Formula	Symmetry	Functional	Result
GeVO4	Cmmm, no. 65	GW (G0W0@r2SCAN)	VBM quasiparticle weight Z 0.67; renormalisation factor Z at the conduction-band minimum 0.67
Ge8Te7Se	R3m, no. 160	GW (G0W0@r2SCAN)	VBM quasiparticle weight Z 0.76; renormalisation factor Z at the conduction-band minimum 0.77; calculated E_gap with SO coupling 0.52 eV